DFT results

ScSi on Si(110), with segregated P / r²SCAN / interface energy: 0.68 J/m²
AlAs(110) covered by PtSi / r²SCAN / interface energy: 0.75 J/m²
Si(001) covered by CoSi$_{2}$, with Au segregation / r²SCAN / interface energy: 1.24 J/m²
AlGaSb$_{2}$(001) covered by Sc$_{5}$Pb$_{3}$ / r²SCAN / interface energy: -0.39 J/m²
Ti2Ga on GaAs(001) / r²SCAN / interface energy: 0.34 J/m²
SiGe(001) covered by Na / r²SCAN / interface energy: -0.0790 J/m²
W on AlAs(110) / r²SCAN / interface energy: 2.01 J/m²
AlAs(110) covered by Mg / r²SCAN / interface energy: 0.0298 J/m²